Within PBEsol, quasi-harmonic to first order, at constant pressure, with the electrons' part, if any, YPt4Ge12 (Im-3) is found to have a C_p at 300 K (PBEsol) of 420 J/(mol K).
CuBS2 (I-42d) was studied in PBEsol, quasi-harmonic to first order, at constant pressure, with the electrons' part, if any, where its C_p at 300 K (PBEsol) equals 78.8 J/(mol K).